Calculated properties

r2SCAN meta-GGA run on zirconium hydride Zr₃H₅ in C2/m, #12 finished: unit-cell volume (32 atoms) = 327.4 Å³, volume per atom = 10.23 Å³
DFT (PBEsol) run on Hf₂Zr₃C₂N₃ in Immm, #71 finished: cell volume V = 239.8 Å³, number of atoms in the cell = 20
r2SCAN meta-GGA run on scandium aluminum oxide ScAlO₃ in R3c, #161 finished: unit-cell volume (hexagonal axes) = 292.8 Å³, number of atoms in the cell = 30
PET-OMat-S (machine-learned potential) run on cubic perovskite TlNiF₃ in Pm3̄m, #221 finished: cell volume (5 atoms) = 71.34 Å³, volume per atom = 14.27 Å³
DFT (PBEsol) run on rocksalt YSe in Fm3̄m, #225 finished: volume of the unit cell = 184.0 Å³, number of atoms in the cell = 8
r2SCAN meta-GGA run on AgAuCu2F12 in C2 finished: volume of the conventional unit cell (32 atoms) = 384.6 Å³
SevenNet-l3i5+D3(BJ) (machine-learned potential) run on TiAsPO6F2 in P3m1 finished: unit cell volume (11 atoms) = 150.6 Å³
HSE06 hybrid DFT run on hafnium niobium germanide Hf₂NbGe₂ in P4/mbm, #127 finished: volume of the unit cell (Z = 2) = 180.0 Å³, volume per atom = 18.00 Å³
DFT (PBEsol) run on Co5Ni2Si2Ge2 in P3m1 finished: unit cell volume = 124.6 Å³, number of formula units Z = 1, volume per atom = 11.33 Å³
PBE+D4 run on CdSiN₂ in R3m, #160 finished: unit cell volume (hexagonal axes, Z = 3) = 147.3 Å³
HSE06 hybrid DFT run on In₂SeI₄ in I4/mmm, #139 finished: unit-cell volume = 595.3 Å³, number of formula units Z = 2, volume per atom = 42.52 Å³
r2SCAN+U run on strontium iron oxide SrFeO₃ in R3m, #160 finished: unit cell volume (hexagonal axes, Z = 12) = 727.2 Å³, volume per atom = 12.12 Å³